Compound	Symmetry	Theory	Result
Ag4SnBi	#216	r²SCAN-L	unit-cell volume (24 atoms) 520.3 Å³
KCrF3	I4/mcm	r²SCAN+U	unit cell volume 293.4 Å³; number of formula units Z 4
ZnHfN	#129	r²SCAN	unit cell volume (78 atoms) 969.5 Å³
Ba3MoO6	#12	r²SCAN	cell volume V 337.3 Å³; number of atoms in the cell 20
YRh3C	Pm-3m	GGA-PBE	volume of the conventional unit cell 72.60 Å³; number of atoms in the cell 5
Ge5Sn7	#156	GGA-PBE	unit cell volume (12 atoms) 374.8 Å³; volume per atom 31.24 Å³
Ge3Si3N8	#166	GGA-PBE	conventional cell volume (hexagonal axes) 390.3 Å³; number of formula units Z 3
Ti2CO	#166	MACE-MPA-0 (machine-learned potential)	unit-cell volume (hexagonal axes) 121.4 Å³; number of atoms in the cell 12